Simulation summary

We ran HSE06 on SnGe [C2/m] and found that its cell volume V (16 atoms) is 459.4 Å³.